Calculated properties

- Sn3CdO4 (#38): v2-sregTM computed VBM–CBM gap 0.00 eV